Simulation summary

formula, space group, case, method, remark, Seebeck coefficient at 600 K and a carrier concentration of 1e+18 cm⁻³ [uV/K], Seebeck coefficient at 600 K and a carrier concentration of 1e+19 cm⁻³ [uV/K], Seebeck coefficient at 600 K and a carrier concentration of 1e+20 cm⁻³ [uV/K], Seebeck coefficient at 600 K and a carrier concentration of 1e+21 cm⁻³ [uV/K]
K2PdF4, C2/m, electrons, r2SCAN + SOC, "The electrons are so heavy that they may hop rather than move in bands, which the calculation assumes", -822, -623, -424, -223
ZrP₂O₆F₂, "P3̄m1, #164", conduction electrons, r2SCAN + SOC, -, -654, -456, -260, -85
Sr₃AgSbO₆, "R3̄c, #167", mobile holes (h⁺), HSE06 + SOC, -, 798, 600, 402, 202
RuAl₂, "I4/mmm, #139", conduction electrons, r2SCAN + SOC, "The undoped crystal's own electrons and holes change the coefficient by 10 μV/K or more up to 10²⁰ per cm³ at 300 K, up to 10²¹ at 600 K and up to 10²¹ at 900 K, and the second set's often at heavier doping and lower temperature too. Those values, of which some even have their sign reversed, hang on the overlap, and on giving electrons and holes the same relaxation time. HSE06 gives these bands a gap of 0.45 eV", 51, 47, -4, -149